rubidium lithium hafnium oxide (RbLiHfO$_3$) (space group C2/m)
functional: r²SCANh
unit cell volume (Z = 4): 373.0 Å³

Ca2GaAl (space group Cmcm)
functional: DFT-PBEsol
cell volume: 383.7 Å³
number of formula units Z: 4

In$_2$AsSb (space group I$\bar{4}$2d)
functional: PET-OMAD-S (machine-learned potential)
unit cell volume: 500.4 Å³
number of formula units Z: 4
volume per atom: 31.27 Å³

Sc$_8$As$_4$S$_3$ (space group C2/m)
functional: DFT-r2SCAN
cell volume V (Z = 2): 604.5 Å³

SnCN$_2$H$_5$Cl$_3$ (space group Amm2)
functional: DFT-PBEsol
cell volume V (Z = 2): 379.2 Å³

barium strontium silver sulfide (BaSrAg$_4$S$_4$) (space group C2/m)
functional: DFT (LDA)
volume of the unit cell: 431.6 Å³
number of formula units Z: 2

ZrRh2Zn (space group Fm-3m)
functional: r²SCAN+D3(BJ)-ATM
volume of the unit cell: 243.4 Å³
number of atoms in the cell: 16

intermetallic YAu$_2$ (space group I4/mmm)
functional: vdW-DF3-opt2
cell volume V: 124.0 Å³
number of formula units Z: 2

TiCo2Pt (space group Cmmm)
functional: EAM (force field)
remark: doubtful: it relaxed to a cell whose proportions differ from the given one's by over 8%
unit cell volume: 107.0 Å³
number of atoms in the cell: 8

Cs2TlInCl6 (space group Fm-3m)
functional: r²SCAN+rVV10
unit cell volume (Z = 4): 1324 Å³
volume per atom: 33.10 Å³

Ti4Ni7AgAl4 (space group P-43m)
functional: vdW-DF2
unit cell volume: 224.2 Å³
number of formula units Z: 1

lanthanum iridium boride (LaIr$_2$B$_2$) (space group Fddd)
functional: optB88-vdW
conventional cell volume (Z = 8): 625.6 Å³

Cu$_3$AsS$_4$ (space group Pmn2$_1$)
functional: DFT-HSE06
cell volume V (Z = 2): 295.5 Å³

InSb (space group Pa-3)
functional: PET-OMat-S (machine-learned potential)
cell volume (Z = 8): 528.0 Å³

K$_2$Co(HPO$_3$)$_2$·2H$_2$O (space group C2/m)
functional: DFT-r2SCAN
unit cell volume: 439.3 Å³
number of atoms in the cell: 38
volume per atom: 11.56 Å³

HgCdSTe (space group R3m)
functional: DFT-HSE06
unit cell volume (hexagonal axes): 365.8 Å³
number of atoms in the cell: 12

ilmenite-type LiNbO$_3$ (space group R$\bar{3}$)
functional: SevenNet-0+D3(BJ) (machine-learned potential)
unit cell volume (hexagonal axes): 336.7 Å³
number of atoms in the cell: 30

hexagonal LaBr$_3$
functional: r²SCAN+rVV10
unit cell volume: 247.5 Å³
number of atoms in the cell: 8

barium strontium gold silicide (BaSr$_3$Au$_4$Si$_4$) (space group C2/m)
functional: DFT (LDA)
unit cell volume: 575.6 Å³
number of formula units Z: 2

intermetallic Ta$_3$Re$_7$ (space group P3m1)
functional: DFT-r2SCAN
unit cell volume (Z = 1): 157.7 Å³

Ti$_3$Ir$_2$NiInAl$_2$ (space group Amm2)
functional: DFT-HSE06
unit cell volume (Z = 2): 273.1 Å³
volume per atom: 15.17 Å³

intermetallic Y$_3$PdLi$_2$ (space group P4/mmm)
functional: MACE-MPA-0 (machine-learned potential)
cell volume V: 145.0 Å³
number of atoms in the cell: 6
volume per atom: 24.16 Å³

calcium lead sulfide (CaPb$_2$S$_3$) (space group I4/mmm)
functional: DFT (LDA)
unit-cell volume: 292.3 Å³
number of atoms in the cell: 12
volume per atom: 24.36 Å³

NaSbP$_2$Se$_6$ (space group P2$_1$)
functional: r²SCAN+rVV10
volume of the conventional unit cell: 511.0 Å³
number of formula units Z: 2